Simulation summary

Gd3ReO7 in Cmcm by r²SCAN → ρ_calc 8.79 g cm⁻³
CeTi2O6 in C2/c by r2SCAN+rVV10 → ρ_calc 5.26 g cm⁻³, E_hull (compound itself excluded from the hull) 40 meV atom⁻¹, atomisation energy per atom 6.94 eV per atom
Sn₅Rh₃Ho₂ in Cmc2₁, No. 36 by r²SCAN → ρ_calc 9.83 g cm⁻³, E_hull (compound itself excluded from the hull) -16 meV atom⁻¹, total DOS at the Fermi energy 0.39 per eV per atom
CdSrBaTe₃ in Pnma, No. 62 by r2SCAN+rVV10 → ρ_calc 5.55 g cm⁻³, E_hull (compound itself excluded from the hull) 44 meV atom⁻¹, atomisation energy per atom 3.69 eV per atom
Ca₅Ge₃H in I4/mcm, No. 140 by r²SCAN → ρ_calc 3.24 g cm⁻³, E_hull (compound itself excluded from the hull) -9 meV atom⁻¹, atomisation energy per atom 3.45 eV per atom, total DOS at the Fermi energy 0.45 per eV per atom
RhSbAs in P21/c by r²SCAN → ρ_calc 8.41 g cm⁻³, E_hull (compound itself excluded from the hull) -24 meV atom⁻¹, atomisation energy per atom 4.18 eV per atom; vs observed: density 8.55 g/cm³ (arsenopyrite, 298 K)
amorphous Si50La39Zr11 oxynitride with 20% N by r2SCAN+rVV10 (remark: a learned potential made the glass) → density d 4.67 g cm⁻³
MoRaO₄ in P2₁/c, No. 14 by r2SCAN+U → ρ_calc 6.67 g cm⁻³, E_hull (compound itself excluded from the hull) 64 meV atom⁻¹
SrLa2NiTe5 in P21/m by r²SCAN → ρ_calc 6.33 g cm⁻³, E_hull (compound itself excluded from the hull) 70 meV atom⁻¹, atomisation energy per atom 4.33 eV per atom, total DOS at the Fermi energy 0.19 per eV per atom
ZnBaOS in Cmcm, No. 63 by r2SCAN+rVV10 → ρ_calc 5.42 g cm⁻³, E_hull (compound itself excluded from the hull) -39 meV atom⁻¹, atomisation energy per atom 4.55 eV per atom
LaBaNaBr₆ in P3, No. 143 by r²SCAN → ρ_calc 4.655 g cm⁻³, mean distance to the closest neighbouring atom 3.110 Å, a-axis lattice constant 8.173 Å, unit cell dimension c 4.801 Å, average nearest-neighbor distance at the 9-coordinate Ba site 3.330 Å
MoNaO₂ in R3̄m, No. 166 by r²SCAN → ρ_calc 5.97 g cm⁻³, E_hull (compound itself excluded from the hull) 138 meV atom⁻¹, atomisation energy per atom 4.92 eV per atom, total DOS at the Fermi energy 0.11 per eV per atom
CuZr2S4 in Fd-3m by r²SCAN → ρ_calc 4.42 g cm⁻³, E_hull (compound itself excluded from the hull) -1 meV atom⁻¹, atomisation energy per atom 5.42 eV per atom, total DOS at the Fermi energy 0.40 per eV per atom
LaPt2Si2 in P4/nmm by r²SCAN → ρ_calc 10.62 g cm⁻³, E_hull (compound itself excluded from the hull) -83 meV atom⁻¹, atomisation energy per atom 6.11 eV per atom, total DOS at the Fermi energy 0.49 per eV per atom
Ir₂Zr₂Ca in I4/mmm, No. 139 by r²SCAN → ρ_calc 9.00 g cm⁻³, E_hull (compound itself excluded from the hull) 1 meV atom⁻¹, atomisation energy per atom 6.31 eV per atom, total DOS at the Fermi energy 0.70 per eV per atom
AlAuSi₂ in Cmc2₁, No. 36 by r²SCAN → ρ_calc 6.15 g cm⁻³, E_hull (compound itself excluded from the hull) 52 meV atom⁻¹, atomisation energy per atom 4.24 eV per atom, total DOS at the Fermi energy 0.10 per eV per atom